Computed values

Crystal & Symmetry & Method & K0 [GPa] \\
\hline
barium manganese oxide Ba₃Mn₂O₈ & R3̄m & r2SCAN+U & 79 \\